TlAmBr3 in Cmcm was studied in r2SCAN+rVV10, where its Am atomic magnetic moment μ(Am) equals 6.59 μB.
Within r2SCAN+rVV10, C8H3ClN3OS4 in Pna21 is found to have an O atomic magnetic moment μ(O) of 0.05 μB.